compound & symmetry & method & result \\
\hline
titanium vanadium carbide (Ti4VC4) & No. 12 & DFT (r2SCAN) & unit cell volume (Z = 2) 196.7 Å³ \\
yttrium ruthenium aluminum oxide (Y2RuAlO6) & No. 225 & PET-OMat-S (machine-learned potential) & unit cell volume (40 atoms) 444.2 Å³ \\
KRhSe2 & P-3m1 & MACE-MPA-0 (machine-learned potential) & unit cell volume 96.92 Å³; number of atoms in the cell 4 \\
baddeleyite-type titanium dioxide & - & DFT-PBE & unit cell volume (12 atoms) 119.6 Å³; volume per atom 9.966 Å³ \\
TiCu2Ga & P63/mmc & MS0 & unit cell volume (Z = 2) 108.9 Å³; volume per atom 13.61 Å³ \\
intermetallic Co4Pd6Pt4Be & No. 139 & DFT-PBEsol & unit cell volume 395.7 Å³; number of formula units Z 2; volume per atom 13.19 Å³ \\
ordered CdSn0.5Ge0.5P1.5As0.5 & No. 6 & DFT (r2SCAN) & unit cell volume (16 atoms) 400.1 Å³ \\
cadmium aluminum boride (Cd5Al3B4) & No. 187 & DFT (r2SCAN) & unit cell volume (Z = 1) 179.9 Å³; volume per atom 14.99 Å³ \\
Al4GaP3As2 & No. 8 & GFN1-xTB (tight binding) & unit cell volume 435.2 Å³; number of formula units Z 2 \\
CrVO4-type TiPO4 & Cmcm & r2SCAN+U & unit cell volume (24 atoms) 270.7 Å³; volume per atom 11.28 Å³ \\
Be5Sb2SiTe4 & P-4m2 & r2SCAN+rVV10 & unit cell volume (12 atoms) 276.7 Å³; volume per atom 23.06 Å³ \\
dinickel boride & No. 140 & RPBE & unit cell volume (12 atoms) 107.9 Å³ \\